When tetragonal CdPd₂Ho₂ [P4/mbm] is calculated with r²SCAN, the ρ is 10.14 g cm⁻³, the energy above the convex hull of competing phases is -17 meV per atom and the DOS at E_F is 0.66 per eV per atom.